First-principles data

compound	symmetry	system	theory	remark	result	measured
orthorhombic BiBrMnSe2	Pnma	-	r²SCAN+rVV10	-	Bi-site Vzz -23.9 ×10²¹ V/m²; ηQ(Bi) 0.16; magnitude of e²qQ/h at the Bi site 243 MHz; highest zero-field quadrupole resonance frequency of the Bi nuclei 40.5 MHz; Mn-site Vzz -2.43 ×10²¹ V/m²; ηQ(Mn) 0.43	-
tetragonal Sb2V	I4/mcm	-	DFT-r2SCAN	-	closest Sb–Sb contact distance 2.86 Å; shortest V–Sb distance 2.89 Å	-
wurtzite AlN	P63mc	Li on Al's site next to Y on Al's site	DFT-r2SCAN	the host may rearrange around Li_Al–Y_Al(+1)	metastable ε(+/0) − Ev 0.15 eV	-
Ni2FeAsO6	R3	-	r²SCAN+U	-	max. phonon frequency 715 cm-1; zone-center wavenumber νLO of the highest longitudinal mode 715 cm-1; first moment of the normalized phonon density of states 389 cm-1; equivalent Debye temperature for the first phonon frequency moment 746 K; largest gap in the phonon spectrum 24 cm-1; zero-point energy 72.4 meV per atom	-
monoclinic P5Zr6	C2/m	-	DFT-r2SCAN	-	interband contribution to ε2 at 0.5 eV 50; interband contribution to ε2 at 0.75 eV 43; interband contribution to ε2 at 1 eV 40; interband contribution to ε2 at 1.25 eV 38; interband contribution to ε2 at 1.5 eV 32; interband contribution to ε2 at 2 eV 18	-
orthorhombic AsNiO5Zn	Pnma	-	r²SCAN+U	-	hull distance 77 meV per atom; density 4.94 g/cm³	-
rhombohedral AgF6Hf	R-3	-	DFT-r2SCAN	doubtful: a missing or small moment may come from starting with too little spin, or none	near-Fermi-level density of states (DOS, window half-width ≈ 0.2 eV) 0.978 states/eV per atom	-
orthorhombic C6H4F2O	P2_12_12_1	-	r²SCAN+rVV10	-	electron density-of-states effective mass 6.7 m_e; effective DOS Nc (T = 300 K) 4.3e+20 cm^-3; energy of the next conduction band above the lowest one 0.00 eV; effective mass of a hole (m*h) 6.4 m_e; hole density-of-states effective mass 12 m_e; valence-band effective DOS at 300 K 1e+21 cm^-3	-
Y2HfIr3	P4/mmm	-	DFT-r2SCAN	-	N(EF) including spin-orbit coupling 0.42 per eV per atom; cohesion energy calculated with SO coupling 6.47 eV atom⁻¹	-
Ti4ZnAl11	P4mm	-	DFT-r2SCAN	-	C11 224 GPa; C12 72.4 GPa; C13 54.1 GPa; C33 227 GPa; C44 90.0 GPa; C66 117 GPa	-
rhombohedral AsSb2Se2	R-3m	-	r²SCAN+D4	-	ionisation energy of a free-standing layer 5.344 eV; work function difference ΔΦ between the two faces of a free-standing layer 0.00 eV; computed band gap increase from bulk to freestanding monolayer 0.00 eV; net magnetic moment per unit area of a freestanding monolayer 0 μB per nm²; exfoliation energy 20.1 meV/Å²	-
monoclinic O8SrV2Zr	C2/m	holes in the valence band	r²SCAN+SOC	-	(S²σ/τ)_max at T = 300 K 8.9 ×10¹⁰ W/(m K² s); (S²σ/τ)_max at T = 600 K 23 ×10¹⁰ W/(m K² s); (S²σ/τ)_max at T = 900 K 28 ×10¹⁰ W/(m K² s)	-
PtW on a-HfO2	-	-	r²SCAN with HSE06 band edges	a learned potential made the glass; doubtful	p-type Schottky barrier height 3.526 eV	-
tetragonal CaGe2MgMn2	P4mm	-	DFT-r2SCAN	-	modulus of elasticity in shear 39 GPa; E-modulus 95 GPa	-
tetragonal Sc2ZnZr	P4/mmm	-	DFT-r2SCAN	With all its spins parallel, the crystal lies 3.0 meV per spin above this order in r2SCAN, which is far less than in the model. So its spins don't follow the model, and none of these values can be relied on	Néel temperature TN 80 K; mean-field transition temperature TMF 116 K; ΘCW -40 K; total magnon bandwidth W_mag 153 meV; highest magnon speed 48 km s⁻¹; minimum spin-wave velocity 16 km s⁻¹	-
rhombohedral SeZn	R3m	+2% biaxial strain in the (0001) plane	DFT-HSE06	-	unit-cell edge length a 4.109 Å; unit-cell edge length c 39.10 Å; density 5.031 g/cm³; ⟨dNN⟩ 2.475 Å; shortest Se–neighbor distance in the first coordination shell 2.473 Å; longest Se–X distance (X = first-shell neighbor) 2.499 Å	unstrained SeZn (zincblende, F-43m): density = 5.27 g/cm³
LiRh	P-6m2	-	DFT-r2SCAN	-	density 6.93 g/cm³; energy relative to competing phases -2 meV per atom; DOS(EF) 0.54 per eV per atom	-
orthorhombic In4Se3	Pnnm	I_Se defect, site 4g at 0.36 0.77 0	r²SCAN+rVV10 with HSE06 band edges	-	ε(+/0) − Ev 0.59 eV; Ec − ε(+/0) 0.00 eV	-
monoclinic C3Ta2Zr2	C2/m	-	DFT-r2SCAN	-	C11 372 GPa; C12 124 GPa; C13 149 GPa; C22 429 GPa; C23 99.6 GPa; C33 447 GPa	-
hexagonal AuGeY	P6_3mc	n-type carriers	r²SCAN+SOC	The undoped crystal's own electrons and holes change the coefficient by 10 μV/K or more up to 10²¹ per cm³ at 300 K, up to 10²¹ at 600 K and up to 10²¹ at 900 K, and the second set's often at heavier doping and lower temperature too. Those values hang on the overlap, and on giving electrons and holes the same relaxation time. r2SCAN can close a real gap. HSE06 gives these bands no gap	Seebeck coefficient (1e+18 cm⁻³ doping, 900 K) -5 μV K⁻¹; Seebeck coefficient (1e+19 cm⁻³ doping, 900 K) -6 μV K⁻¹; Seebeck coefficient (1e+20 cm⁻³ doping, 900 K) -15 μV K⁻¹; Seebeck coefficient (1e+21 cm⁻³ doping, 900 K) -74 μV K⁻¹	-
Ga2TeSeS	Cc	-	r²SCAN+rVV10	-	computed band gap 1.89 eV	-
monoclinic Ag3KTe2	C2/m	-	r²SCAN+rVV10 shifted to the HSE06 gap	-	refractive index at 589 nm for light polarized along b 3.01; 589 nm refractive index along an indicatrix axis inclined at 35° to a 3.13; RI at 589 nm (11° from the c axis) 3.55	-
(SnO2)0.488(Ga2O3)0.22(ZnO)0.293 glass	-	-	DFT-r2SCAN	a learned potential made the glass	low-frequency dielectric constant 13.035	-
GaNbO4	C2/m	-	Boltzmann equation in r²SCAN	-	Wigner coherence term as a fraction of the total lattice thermal conductivity at 300 K (r2SCAN, Boltzmann transport) 5.81 %; lattice thermal conductivity anisotropy ratio κ_max/κ_min at 300 K (BTE, r2SCAN) 1.46; lowest directional κL at 300 K (r2SCAN, phonon BTE) 7.63 W/m-K; r2SCAN BTE mode-averaged phonon linewidth normalized by frequency at 300 K 2.35 %; r2SCAN direction-averaged lattice thermal conductivity κL at 300 K 9.23 W/m-K	-